First-principles data

When C13H19F2NO5 [P-1] is calculated with r2SCAN + SOC, the band gap Eg including spin-orbit coupling (r2SCAN) is 3.39 eV.